Cs2PuB2O7 [C2/c] was studied in r2SCAN+U, where its magnitude of the B quadrupole coupling constant equals 2.45 MHz and its highest ν_NQR(B) equals 1.26 MHz. Within r2SCAN meta-GGA, orthorhombic Ca1 Pd6 Pt6 [Immm] is found to have a principal EFG component V_zz at the Ca site of 0.17 ×10²¹ V/m², an EFG asymmetry parameter η at the Ca site of 0.25, a magnitude of the Ca quadrupole coupling constant of 0.169 MHz and a highest ν_NQR(Ca) of 0.036 MHz. Pt3Te8 [R-3] was studied in r2SCAN+rVV10, where its E_form equals -0.27 eV atom⁻¹. Within r2SCAN meta-GGA, monoclinic Ba2 Eu1 O6 Ru1 [C2/m] is found to have a hole effective mass along a* of 1.3 m_e, a b-axis hole mass m_h,b of 1.8 m_e and a m_h* along c of 2.6 m_e. Within PBEsol+DMFT, NbCo5PtAl [Amm2] is found to have a calculated band gap of 0.00 eV. Within r2SCAN meta-GGA, trigonal Ag1 Cl6 Ir1 Li2 [P-3m1] (remark: without LO-TO splitting) is found to have an ω_max(Γ) of 343 cm⁻¹. tetragonal Ge2 Mg1 Pd1 Sr1 [I-4m2] was studied in optB86b-vdW, where its average DOS within approximately ±0.2 eV of the Fermi level equals 0.340 states/eV per atom. Within r2SCAN meta-GGA, tetragonal Ba1 Ca4 Ge3 [P4/mmm] is found to have a bulk resistivity times mean free path along the axis where the product is largest of 173 ×10⁻¹⁶ Ω m². Ca3Ni6Cu2Al [R-3m] was studied in r2SCAN meta-GGA, where its average atomic basin volume of calcium from Bader analysis equals 12.7 Å³, its average atomic basin volume of nickel from Bader analysis equals 17.0 Å³, its average atomic basin volume of copper from Bader analysis equals 14.3 Å³ and its average atomic basin volume of aluminum from Bader analysis equals 10.4 Å³. Pt5Cd [C2/m] was studied in r2SCAN meta-GGA, where its frequency of the lowest Γ-point optical mode (negative values denote imaginary frequencies) equals 77.58 cm⁻¹. triclinic C14H18Cl2CrN2 [P-1] was studied in r2SCAN+rVV10, where its magnitude of the Cr quadrupole coupling constant equals 19.8 MHz, its highest ν_NQR(Cr) equals 10.1 MHz, its principal EFG component V_zz at the Cl site equals 8.59 ×10²¹ V/m², its EFG asymmetry parameter η at the Cl site equals 0.40, its magnitude of the Cl quadrupole coupling constant equals 17.0 MHz and its highest ν_NQR(Cl) equals 8.71 MHz. Within HSE06 hybrid DFT, triclinic F8 Fe1 Hg2 Rb1 [P-1] is found to have a calculated direct gap E_g^dir of 4.21 eV and a calculated band gap with SOC of 3.85 eV.